DFT results

Sr2In2SnS7 (strontium indium tin sulfide) in P2_1/m, No. 11 by r²SCAN+rVV10 => net magnetic moment 0.00 μB/formula unit
WMo2ReS8 (tungsten molybdenum rhenium sulfide) in P3m1, No. 156 by PBE => magnetic moment 0.23 μB/formula unit
Li5MgIn2 intermetallic in I4/mmm, No. 139 by r2SCAN => magnetic moment 0.00 μB/formula unit
B20 CrSi by MS2 => net magnetic moment 1.11 μB per formula unit
HfFePb2O6 (hafnium iron lead oxide) in Fm-3m, No. 225 by PBEsol (remark: another spin order may be lower) => total spin moment 2.0 μB/formula unit
La2Yb2Te5 (lanthanum ytterbium telluride) in Pnma, No. 62 by r²SCAN+rVV10 (remark: the magnetic order is undecided) => net moment per formula unit 0.15 μB
KAuBr3 (potassium gold bromide) in C2/m, No. 12 by r²SCAN+rVV10 => total magnetic moment 0.00 μB/formula unit
Ag5CdBeAl5Te12 in C2, No. 5 by HSEsol => total magnetic moment 0.00 μB per formula unit
AlZrMoS5 (aluminum zirconium molybdenum sulfide) in R-3m, No. 166 by r²SCAN+rVV10 => total magnetic moment 0.11 μB per formula unit
ZrCoSi in Pnma by r2SCAN (remark: the magnetic order is undecided) => net magnetic moment 0.8 μB/formula unit
columbite NiNb2O6 by rev-vdW-DF2 (remark: in its own antiferromagnetic order) => total spin moment 0.00 μB per formula unit
PbFe3Ti4O12 in Im-3 by r²SCAN+U => total spin moment 0.00 μB/formula unit
Sc3NiIn2 intermetallic in P4/mmm, No. 123 by mBEEF (remark: another spin order may be lower) => magnetic moment 0.59 μB/formula unit
HfCrS2Te2 in P2/m by r²SCAN+rVV10 (remark: another spin order may be lower) => total magnetic moment per formula unit 2.59 μB
As2S7 in Imm2, No. 44 by r²SCAN+rVV10 => magnetic moment 0.00 μB/formula unit
Rb6BaCa4Zr3O14 in C2, No. 5 by r2SCAN => total magnetization 0.00 μB per formula unit